According to LDA, IrNi2Sn (space group P4/mmm, no. 123) has a density of states within about 0.2 eV of the Fermi energy of 1.135 states/eV per atom and an average electron speed at the Fermi level of 1.999 10⁵ m/s.

At the r2SCAN+rVV10 level, NiTeSe4 (space group P-1, no. 2) (at the lattice parameters of PtTeSe4) shows a density of states within about 0.2 eV of the Fermi energy of 0.502 states/eV per atom.